At the r2SCAN+rVV10 level, NaSnN (P63mc) (at 300 K) shows a cubic anharmonic force as a percentage of the harmonic force at classical thermal displacements of 19, a four-phonon share of heat-carrying phonon scattering in per cent of 12 and a Wigner coherence term as a percentage of total κ<sub>L</sub> of 0.00.
According to r2SCAN+rVV10, Cu<sub>2</sub>ZnGeTe<sub>3</sub>S (#8) (300 K) has a cubic anharmonic force as a percentage of the harmonic force at classical thermal displacements of 22, a four-phonon share of heat-carrying phonon scattering in per cent of 13 and a Wigner coherence term as a percentage of total κ<sub>L</sub> of 1.
At the r2SCAN level, ZrAs<sub>2</sub>O<sub>7</sub> (#15) (600 K) shows a cubic anharmonic force as a percentage of the harmonic force at classical thermal displacements of 21, a four-phonon share of heat-carrying phonon scattering in per cent of 25 and a Wigner coherence term as a percentage of total κ<sub>L</sub> of 24.
At the r2SCAN+rVV10 level, InPSeS<sub>3</sub> (#1) (300 K) shows a cubic anharmonic force as a percentage of the harmonic force at classical thermal displacements of 16, a four-phonon share of heat-carrying phonon scattering in per cent of 13 and a Wigner coherence term as a percentage of total κ<sub>L</sub> of 1.
At the r2SCAN+U level, Ba4Mn3TiO12 (R-3m) (at 600 K) shows a cubic anharmonic force as a percentage of the harmonic force at classical thermal displacements of 20, a four-phonon share of heat-carrying phonon scattering in per cent of 10 and a Wigner coherence term as a percentage of total κ<sub>L</sub> of 25.
According to r2SCAN+U, BiCoTeO6 (P-31c) (at 300 K) has a cubic anharmonic force as a percentage of the harmonic force at classical thermal displacements of 13, a four-phonon share of heat-carrying phonon scattering in per cent of 7 and a Wigner coherence term as a percentage of total κ<sub>L</sub> of 4.
At the r2SCAN+rVV10 level, Al3Te3I (Pnma) (at 300 K) shows a cubic anharmonic force as a percentage of the harmonic force at classical thermal displacements of 18, a four-phonon share of heat-carrying phonon scattering in per cent of 14 and a Wigner coherence term as a percentage of total κ<sub>L</sub> of 2.
At the r2SCAN level, β-In<sub>2</sub>S<sub>3</sub> (600 K) shows a cubic anharmonic force as a percentage of the harmonic force at classical thermal displacements of 27, a four-phonon share of heat-carrying phonon scattering in per cent of 14 and a Wigner coherence term as a percentage of total κ<sub>L</sub> of 25.
At the r2SCAN+rVV10 level, CdAlSbS (R3m) (at 600 K) shows a cubic anharmonic force as a percentage of the harmonic force at classical thermal displacements of 26, a four-phonon share of heat-carrying phonon scattering in per cent of 29 and a Wigner coherence term as a percentage of total κ<sub>L</sub> of 2.
According to r2SCAN, Li<sub>2</sub>AlO(BO<sub>3</sub>) (#14) (600 K) has a cubic anharmonic force as a percentage of the harmonic force at classical thermal displacements of 21, a four-phonon share of heat-carrying phonon scattering in per cent of 19 and a Wigner coherence term as a percentage of total κ<sub>L</sub> of 25.
According to r2SCAN, Na<sub>2</sub>SnTeO<sub>6</sub> (#14) (600 K) has a cubic anharmonic force as a percentage of the harmonic force at classical thermal displacements of 22, a four-phonon share of heat-carrying phonon scattering in per cent of 21 and a Wigner coherence term as a percentage of total κ<sub>L</sub> of 23.
At the r2SCAN level, Al<sub>4</sub>TiO<sub>8</sub> (#12) (300 K) shows a cubic anharmonic force as a percentage of the harmonic force at classical thermal displacements of 13, a four-phonon share of heat-carrying phonon scattering in per cent of 6 and a Wigner coherence term as a percentage of total κ<sub>L</sub> of 4.
At the r2SCAN+U level, UMoO5 (Pcca) (at 300 K) shows a cubic anharmonic force as a percentage of the harmonic force at classical thermal displacements of 14, a four-phonon share of heat-carrying phonon scattering in per cent of 8 and a Wigner coherence term as a percentage of total κ<sub>L</sub> of 7.
According to r2SCAN, CaFe2O4-type BaDy<sub>2</sub>O<sub>4</sub> (300 K) has a cubic anharmonic force as a percentage of the harmonic force at classical thermal displacements of 15, a four-phonon share of heat-carrying phonon scattering in per cent of 5 and a Wigner coherence term as a percentage of total κ<sub>L</sub> of 7.
At the r2SCAN level, scheelite-type CaMoO4 (I41/a) (at 600 K) shows a cubic anharmonic force as a percentage of the harmonic force at classical thermal displacements of 20, a four-phonon share of heat-carrying phonon scattering in per cent of 13 and a Wigner coherence term as a percentage of total κ<sub>L</sub> of 26.
According to r2SCAN+rVV10, matlockite-type BaBrF (P4/nmm) (at 600 K) has a cubic anharmonic force as a percentage of the harmonic force at classical thermal displacements of 28, a four-phonon share of heat-carrying phonon scattering in per cent of 21 and a Wigner coherence term as a percentage of total κ<sub>L</sub> of 10.